1. K2BO2(OH) in Pnma: r²SCAN O 2p orbital occupancy per atom 5.1, normalized first moment of the occupied O 2p projected density of states about the VBM -2.42 eV
2. CsAuTe in Pmma: r2SCAN+rVV10 Te 5p orbital occupancy per atom 4.8, normalized first moment of the occupied Te 5p projected density of states about the VBM -1.94 eV
3. VN in I4₁md: r²SCAN V 3d orbital occupancy per atom 3.5, normalized first moment of the occupied V 3d projected density of states about the VBM -3.15 eV, N 2p orbital occupancy per atom 4.1, normalized first moment of the occupied N 2p projected density of states about the VBM -5.29 eV
4. Heusler Fe₂CrGa in Fm3̄m: r²SCAN Ga 4p orbital occupancy per atom 2.8, normalized first moment of the occupied Ga 4p projected density of states about EF -3.86 eV
5. Rb₂BaInAs₂ in Pmc2₁: r2SCAN+rVV10 In 5p orbital occupancy per atom 2.0, As 4s orbital occupancy per atom 1.7, normalized first moment of the occupied As 4s projected density of states about EF -10.21 eV, As 4p orbital occupancy per atom 4.4, normalized first moment of the occupied As 4p projected density of states about EF -1.99 eV
6. Ca₃Ni₃Al in Cmcm: r²SCAN Ni 3d orbital occupancy per atom 9.1, normalized first moment of the occupied Ni 3d projected density of states about EF -1.68 eV, Al 3p orbital occupancy per atom 2.8, normalized first moment of the occupied Al 3p projected density of states about EF -2.53 eV
7. C₁₄H₁₄ClNO₅ in P2₁: r2SCAN+rVV10 N 2p orbital occupancy per atom 1.9, normalized first moment of the occupied N 2p projected density of states about the VBM -8.50 eV, Cl 3p orbital occupancy per atom 5.1, normalized first moment of the occupied Cl 3p projected density of states about the VBM -3.18 eV
8. LaTeO₄F in C2/m: r²SCAN Te 5p orbital occupancy per atom 1.3, normalized first moment of the occupied Te 5p projected density of states about the VBM -3.81 eV, O 2p orbital occupancy per atom 4.9, normalized first moment of the occupied O 2p projected density of states about the VBM -1.40 eV, F 2p orbital occupancy per atom 5.5, normalized first moment of the occupied F 2p projected density of states about the VBM -1.54 eV